First-principles data

crystal  space group  system  method  remark  result
ZrInTe  P4/nmm  -  r²SCAN  -  electron occupation of the 5s subshell per indium atom 1.1; mean energy of the filled indium 5s states measured from the Fermi level -5.56 eV; electron occupation of the 5p subshell per indium atom 2.2; mean energy of the filled indium 5p states measured from the Fermi level -2.64 eV; electron occupation of the 4d subshell per zirconium atom 3.1; mean energy of the filled zirconium 4d states measured from the Fermi level -2.04 eV
Al2CuMo3  Pm  lattice fixed to that of Ti3CuAl2  PBEsol  -  D(E) averaged from about 0.2 eV below to about 0.2 eV above E_F 0.746 states/eV per atom; intraband plasma frequency ω_p (isotropic average) 3.007 eV; direction-averaged ρλ 15.83 10⁻¹⁶ Ω m²
Cd2Rb3F7  I4/mmm  -  r²SCAN shifted to the HSE06 gap  -  RI (long-wavelength limit) 1.48; optical permittivity ε_opt 2.18; n(589 nm) 1.49; double refraction at long wavelengths 0.002; Δn(589 nm) 0.002; reciprocal dispersive power 79
Zn3Hg3S5Se  P3m1  -  r²SCAN  -  lowest zone-centre optic mode frequency (negative when imaginary) 20.25 1/cm
NbK3Se4  I-43m  -  r²SCAN-L  -  effective mass of electrons 1.06 mₑ
AgRhS2O8  C2/m  -  HSE06  -  calculated min. direct gap 3.14 eV
AlSrSiN3  P21  -  r²SCAN  -  bulk modulus K 172 GPa
ordered ScPtGa1.5Al0.5  Cm  -  r²SCAN  -  interband imaginary permittivity ε″ at 3 eV 13; interband imaginary permittivity ε″ at 5 eV 8.8
AlCu3  P4/mmm  -  r²SCAN  -  ħω_p 8.48 eV; r.m.s. Fermi speed 11.2 ×10⁵ m/s; product of resistivity and mean free path 7.76 ×10⁻¹⁶ Ω m²; plasma frequency along the direction where it is lowest 8.43 eV; largest principal plasma frequency 8.59 eV; ρ_0λ along the best axis 7.65 ×10⁻¹⁶ Ω m²
VNi3  P63/mmc  on the lattice of VCu3  HISS  -  calculated band-gap energy 0.00 eV
Sn2ZnSe4  C2  -  r²SCAN+rVV10  -  C46 -0.1 GPa
Fe3Co4Ga  R-3m  (11-23) surface  r²SCAN  -  specific surface energy 2.71 J/m2
CoYbRbO3  Cmcm  -  r²SCAN+U shifted to the HSE06 gap  -  photon energy hν at the 1 per micron onset of direct absorption 3.64 eV; calculated E_onset − E_g 0.07 eV; photon energy hν at the 10 per micron onset of direct absorption 3.90 eV; direct contribution to the absorption coefficient at 589 nm 0.00 per μm; ideal solar conversion efficiency of a 0.5 micron thick PV cell without phonon-assisted absorption 0.7 %
Al3Y9O2  P-3m1  -  r²SCAN  -  shortest Y–O distance 2.35 Å; shortest Y–Al distance 3.37 Å
ordered Sr0.25Ca0.75Te  Cmmm  Ca-site vacancy, Wyck. 4f, x/a = 0.25, y/b = 0.25, z/c = 0.5  r²SCAN+rVV10 with HSE06 band edges  -  no. of unpaired e⁻ (charge -1) 1; no. of unpaired e⁻ (charge -2) 0.00
BiPd2Ba  Pmmn  -  r²SCAN+rVV10  -  ħω_p 3.45 eV; r.m.s. Fermi speed 5.20 ×10⁵ m/s; product of resistivity and mean free path 23.4 ×10⁻¹⁶ Ω m²; plasma frequency along the direction where it is lowest 1.73 eV; largest principal plasma frequency 4.68 eV; ρ_0λ along the best axis 13.6 ×10⁻¹⁶ Ω m²
ordered Zr2In0.5Al0.5N  P-6m2  -  r²SCAN  -  N_4d(E_F) of Zr in states/(eV·Zr atom) 0.57; N_5s(E_F) of In in states/(eV·In atom) 0.010; N_5p(E_F) of In in states/(eV·In atom) 0.16; N_3p(E_F) of Al in states/(eV·Al atom) 0.19; N_2p(E_F) of N in states/(eV·N atom) 0.057
Ca4Ag3Ge  R-3m  +0.8% uniaxial strain along [11-20]  r²SCAN  -  D(E) averaged from about 0.2 eV below to about 0.2 eV above E_F 0.419 states/eV per atom; strain energy per atom 0.239 meV atom⁻¹; uniaxial stress (tension positive) 0.515 GPa
K2InMoF6  Pmmn  -  r²SCAN+U+rVV10  -  J_s 0.18 T
AgK2As3Se6  P21/c  Sn dopant on an As site, Wyck. 4e, frac. coords 0.39 0.17 0.51, defect's lowest-energy growth limit  r²SCAN+rVV10 with HSE06 band edges  -  energy of formation for net charge +1 with the electron chemical potential at the VBM 0.60 eV; energy of formation for net charge 0 with the electron chemical potential at the VBM 0.93 eV; energy of formation for net charge -1 with the electron chemical potential at the VBM 1.63 eV
TiAgF5  Immm  -  r²SCAN  has imaginary modes  highest infrared-active longitudinal optical mode frequency 748 1/cm
LiHCO3  P-1  -  r²SCAN+rVV10 shifted to the HSE06 gap  -  589 nm refractive index along an indicatrix axis inclined at 21° to a 1.40; refractive index at 589 nm in a direction 25° from the b axis 1.55; principal refractive index at 589 nm (axis inclined 46° to c) 1.65
orthorhombic InSbS3(001)/tetragonal Ag2BaGeS4(110) heterojunction  -  -  r²SCAN+rVV10 with HSE06 band edges  -  hole barrier from InSbS3 into Ag2BaGeS4 -1.66 eV; electron barrier from Ag2BaGeS4 into InSbS3 -1.13 eV
Ni3PtO6  R3  +1% isotropic strain within the (0001) plane  PBEsol  -  lowest zone-centre optic mode frequency (negative when imaginary) 175.5 1/cm